{"compound": "MnMo₂O₆", "space_group": "#136", "method": "r2SCAN+U", "net magnetization [μB/atom]": 0.8}
{"compound": "BaRuH₈", "space_group": "#63", "method": "DFT (r2SCAN)", "density [g/cc]": 3.78, "E_hull (compound itself excluded from the hull) [meV/atom]": 23, "cohesive energy [eV per atom]": 3.01}
{"compound": "HfNbC₂", "space_group": "#164", "method": "DFT-PBEsol", "C13 [GPa]": 110.2, "C33 [GPa]": 660.0, "C44 [GPa]": 114.0, "polarization-averaged intraband plasma energy [eV]": 4.644, "intraband plasma energy for polarisation parallel to the basal plane [eV]": 4.863, "Drude plasma energy ħω_p along the c axis [eV]": 4.172}
{"compound": "CoMnS₂", "space_group": "#186", "method": "DFT (r2SCAN)", "net magnetization [μB/atom]": 0.0}
{"compound": "Pa₃Sb₄", "space_group": "#220", "method": "DFT-PBEsol", "ΔH_f [eV per atom]": -0.5}
{"compound": "KAg₈Mn₄Cl₂₄", "space_group": "#12", "method": "r2SCAN+U+rVV10", "volume per atom [Å3/atom]": 25}
{"compound": "MgBNi₃", "space_group": "#221", "method": "PET-OMAD-S (machine-learned potential)", "remark": "without LO-TO splitting", "highest-frequency Γ mode without LO–TO splitting [cm-1]": 654}
{"compound": "Tl", "space_group": "P63/mmc", "method": "DFT-PBEsol", "min. optical phonon freq. at Γ (imag. as negative) [cm-1]": 33.47}
{"compound": "ScInAlN₃", "space_group": "#156", "system": "+1% [0001] uniaxial strain", "method": "DFT-PBEsol", "mean transverse normal strain [%]": -0.178}
{"compound": "SbSeBr", "space_group": "#62", "method": "hybrid DFT (HSE06)", "calculated energy gap [eV]": 1.9, "lab value": "band gap = 1.84 eV (SbSI type)"}
{"compound": "KNaTl₂Te₄", "space_group": "#97", "method": "r2SCAN+rVV10", "net magnetization [μB/atom]": 0.0}
{"compound": "MgTiO₃", "space_group": "#12", "system": "ε_biax = +1.5% in the (001) plane", "method": "hybrid DFT (HSE06)", "calculated direct band gap [eV]": 4.615, "lab value": "unstrained MgTiO3 (R-3): band gap = 3.7 eV (298 K)"}
{"compound": "YNbN2", "space_group": "P63/mmc", "method": "hybrid DFT (HSE06)", "calculated smallest direct band-gap energy E_g,dir [eV]": 0.76}
{"compound": "α-quartz SiO₂", "system": "+3.6% [0001] uniaxial strain", "method": "DFT-PBEsol", "calculated energy gap [eV]": 5.6, "lab value": "unstrained SiO2 (quartz, P3121): band gap = 9.0 eV (approximate)"}
{"compound": "Tl₂PtI₆", "space_group": "#225", "method": "r2SCAN with spin-orbit coupling", "CBM spin splitting (r2SCAN) [meV]": 0.000, "VB-edge spin splitting Δ_v from r2SCAN [meV]": 0.000, "linear-in-k spin-splitting parameter of the conduction band edge from r²SCAN [eV Å]": 0.00, "linear-in-k spin-splitting parameter of the valence band edge from r²SCAN [eV Å]": 0.00}
{"compound": "Cs₂Hg₃Sn₂S₈", "space_group": "#2", "method": "hybrid DFT (HSE06)", "calculated energy gap [eV]": 2.6}